Q: What does r²SCAN give for LaNi₂Au intermetallic (space group No. 51)?
A: The absorption of a small sphere in water (400 to 700 nm) is 18 μm²/μm³ and the absorption of a small sphere in water (700 to 1350 nm) is 5.6 μm²/μm³.

Task: estimate the r²SCAN+rVV10 result for the tantalum sulfide TaS₃ (space group No. 12).
Answer: absorption of a small sphere in water (400 to 700 nm) 4.7 μm²/μm³ and absorption of a small sphere in water (700 to 1350 nm) 4.0 μm²/μm³

Q: What does r²SCAN give for Sc8Au2C3N3 (space group P-3m1)?
A: The absorption of a small sphere in water (400 to 700 nm) is 26 μm²/μm³ and the absorption of a small sphere in water (700 to 1350 nm) is 8.1 μm²/μm³.

Task: estimate the r²SCAN result for Li₁₃Sn₅ intermetallic (space group No. 164).
Answer: absorption of a small sphere in water (400 to 700 nm) 13 μm²/μm³ and absorption of a small sphere in water (700 to 1350 nm) 12 μm²/μm³

Q: What does r²SCAN give for CaMgZn intermetallic (space group No. 14)?
A: The absorption of a small sphere in water (400 to 700 nm) is 27 μm²/μm³ and the absorption of a small sphere in water (700 to 1350 nm) is 3.1 μm²/μm³.

Task: estimate the r²SCAN result for Y₂InSn₃ intermetallic (space group No. 65).
Answer: absorption of a small sphere in water (400 to 700 nm) 14 μm²/μm³ and absorption of a small sphere in water (700 to 1350 nm) 4.8 μm²/μm³